According to HSE06, Li vacancy in KLi4NbO5 (space group P-1) (site 2i at 0.16 -0.0 0.38) (remark: further charges may be stable) has a trap level E_t − E_v (+/0) of 0.52 eV, a trap depth E_c − E_t (+/0) of 5.07 eV, a trap level E_t − E_v (0/−) of 1.00 eV and a trap depth E_c − E_t (0/−) of 4.60 eV. According to DD-RSH-CAM, a fluorine-for-selenium substitution in tetragonal Ag5PO4Se (space group No. 129) has a trap level E_t − E_v (+/0) of 0.77 eV, a trap depth E_c − E_t (+/0) of 1.08 eV, a trap level E_t − E_v (0/−) of 1.03 eV and a trap depth E_c − E_t (0/−) of 0.82 eV. According to r2SCAN with HSE06 band edges, a lutetium interstitial in orthorhombic Lu2SrO4 (space group No. 62) has a trap level E_t − E_v (3+/+) of 4.41 eV, a trap depth E_c − E_t (3+/+) of 0.90 eV, a trap level E_t − E_v (+/0) of 4.54 eV and a trap depth E_c − E_t (+/0) of 0.76 eV. According to HSE06, a europium-for-hafnium substitution in amorphous Hf–O (33.3 at.% Hf and 66.7 at.% O) (site-averaged) (remark: this method failed its lab check; a learned potential made the glass) has a trap level E_t − E_v (0/−) of 1.01 eV, a trap depth E_c − E_t (0/−) of 4.64 eV, a trap level E_t − E_v (−/2−) of 4.25 eV and a trap depth E_c − E_t (−/2−) of 1.40 eV. At the DD-RSH-CAM level, a nitrogen-for-oxygen substitution in orthorhombic MgBaTe2O7 (space group No. 40) (4b site (0.25, 0.49, 0.96)) shows a trap level E_t − E_v (0/−) of 3.14 eV and a trap depth E_c − E_t (0/−) of 2.16 eV. At the r2SCAN with HSE06 band edges level, a beryllium-for-aluminum substitution in α-Al2O3 shows a trap level E_t − E_v (0/−) of 2.13 eV and a trap depth E_c − E_t (0/−) of 5.96 eV. At the DD-RSH-CAM level, an indium-on-yttrium antisite in hexagonal InYO3 (space group No. 185) (Wyckoff position 4b at (1/3, 2/3, 0.04)) shows a trap level E_t − E_v (2+/0) of 1.41 eV and a trap depth E_c − E_t (2+/0) of 3.36 eV. According to r2SCAN with HSE06 band edges, Mg on Cu's site in Sr3Mg2Cu2As4 (space group P-3m1) has a trap level E_t − E_v (+/0) of 0.96 eV and a trap depth E_c − E_t (+/0) of 0.04 eV. According to r2SCAN with HSE06 band edges, Cd vacancy in AgCd2AlO4 (space group I-42m) (remark: further charges may be stable) has a trap level E_t − E_v (−/2−) of 1.21 eV and a trap depth E_c − E_t (−/2−) of 0.15 eV. At the HSE06 level, a missing lanthanum atom in trigonal La2O2Se (space group No. 164) (remark: further charges may be stable) shows a trap level E_t − E_v (+/3−) of 1.02 eV and a trap depth E_c − E_t (+/3−) of 2.36 eV. At the HSE06 level, an interstitial hydrogen atom in tetragonal Al2SiTe (space group No. 122) shows a trap level E_t − E_v (+/−) of 0.82 eV and a trap depth E_c − E_t (+/−) of 0.76 eV. According to r2SCAN with HSE06 band edges, an interstitial phosphorus atom in zinc-blende Ge0.5Si0.5 has a trap level E_t − E_v (+/0) of 0.53 eV, a trap depth E_c − E_t (+/0) of 0.57 eV, a trap level E_t − E_v (0/−) of 0.56 eV and a trap depth E_c − E_t (0/−) of 0.54 eV. At the HSE06 level, F on O's site next to interstitial H in wurtzite ZnO (space group P63mc) (remark: F_O–H_i(+2) is lower with its parts further apart) shows a trap level E_t − E_v (2+/0) of 2.42 eV and a trap depth E_c − E_t (2+/0) of 0.11 eV. At the r2SCAN with HSE06 band edges level, Na on K's site in KNaSmTaO5 (space group P4/nmm) (remark: 4f levels left out) shows a trap level E_t − E_v (+/0) of 0.98 eV and a trap depth E_c − E_t (+/0) of 4.10 eV. According to HSE06, a sulfur-for-nitrogen substitution in L-Mg2NF has a trap level E_t − E_v (+/0) of 3.56 eV and a trap depth E_c − E_t (+/0) of 0.04 eV. According to r2SCAN+rVV10 with HSE06 band edges, a samarium-for-cadmium substitution in zinc-blende CdSe (remark: further charges may be stable; 4f levels left out) has a trap level E_t − E_v (+/0) of 1.51 eV and a trap depth E_c − E_t (+/0) of 0.01 eV. According to r2SCAN+rVV10 with HSE06 band edges, a tellurium-on-vanadium antisite in monoclinic VScTe2O8 (space group No. 14) has a trap level E_t − E_v (−/2−) of 2.87 eV and a trap depth E_c − E_t (−/2−) of 1.12 eV.